Computed values

crystal  space group  case  method  remark  result
orthorhombic MoNb5  Cmmm  -  r²SCAN  -  reflectivity (450 nm) 59 %; reflectivity (550 nm) 57 %; reflectivity (633 nm) 58 %; reflectivity (650 nm) 58 %
wurtzite ZnO  P63mc  Zn vacancy  HSE  -  emission FWHM at 300 K for electron capture in charge state -1 0.45 eV
P6_3/mmc carbon (0001)/Fm-3m potassium sulfide (111)  -  -  r²SCAN+rVV10 with HSE06 band edges  this method failed a lab check: a barrier's change between two metals on one substrate  n-type Schottky barrier height 2.80 eV; p-type Schottky barrier height 0.560 eV
MgMn2Au8  C2/m  -  r²SCAN  -  calculated band gap with SOC 0.00 eV